First-principles data

formula; space group; method; result
V4RuIr3; Pmc21; r²SCAN; "states at the Fermi level per eV per atom of its element (V 3d) 0.53; states at the Fermi level per eV per atom of its element (Ru 4d) 0.14; states at the Fermi level per eV per atom of its element (Ir 5d) 0.12"
Ag2RhCu; P4mm; PBEsol; "density of states within about 0.2 eV of the Fermi level 0.966 states/eV per atom; mean Fermi velocity 3.229 10⁵ m/s; spin polarisation near the Fermi level -15.38 %; shear modulus (Hill average) 47.35 GPa; Young's modulus (Hill average) 129.1 GPa; elastic constant C11 219.1 GPa"